- tetragonal ZnPt6Sc [P4/mmm, #123]: DFT-PBEsol unit cell volume 119.8 Å³, number of atoms in the cell 8